* TiAl₂Ge in I4/mmm: r²SCAN absorption of a small sphere in water (400 to 700 nm) 8.2 μm²/μm³, absorption of a small sphere in water (700 to 1350 nm) 2.8 μm²/μm³
* rhombohedral perovskite BiAlO₃, +2.4% [112̄0] uniaxial strain, lateral dimensions fixed: GGA-PBEsol electron effective mass 0.40 m_e
* CrSn(PO4)2 in P21/m, (010) surface, ending in 2 O over CrSnP2O4, from the bulk band edges: HSE surface ionization energy 6.73 eV
* Ba2ZnIn in Fm-3m: r²SCAN elastic constant (C11) 37.0 GPa, elastic constant (C12) 17.3 GPa, elastic constant (C44) 19.3 GPa